compound  symmetry  method  distance to the convex hull [meV per atom]  E_coh [eV atom⁻¹]  electronic DOS g(E_F) [per eV per atom]  Sommerfeld parameter γ from the bare DOS at E_F [mJ/(mol K²)]  crystal density [g/cm^3]
Sc2Ru3Ga3  Pmmm  r²SCAN  100  4.93  0.47  8.80  8.17